Simulation summary

DFT-r2SCAN predicts that the (001) surface of ThCr2Si2-type BaPd2As2 [I4/mmm] (slab: large) has an E_ads of CO (r2SCAN) of -0.62 eV.